* tetragonal Rb2NaPbF6 (I4/m, #87): r2SCAN electron effective mass 3.20 m_e
* ScRu2P2 (I4/mmm): PBEsol+DMFT largest long-lived d-shell local moment in the paramagnetic state 0.000 Bohr magnetons, max. instantaneous d moment 1.427 Bohr magnetons, effective mass enhancement 1.064
* monoclinic C7H13Cl3HgN2 (Cc, #9): r2SCAN+rVV10 compression modulus 11 GPa
* orthorhombic Ba3Zn4Si4 (Immm, #71): r2SCAN (remark: metallic, and in good metals electrons carry most of the heat) bulk-to-shear modulus ratio 1.46, longitudinal sound velocity 4.58 km/s, transverse wave speed c_T 2.74 km/s, v_m 3.03 km/s, Θ_D 314 K, minimum lattice contribution to the thermal conductivity 0.68 W/(m K)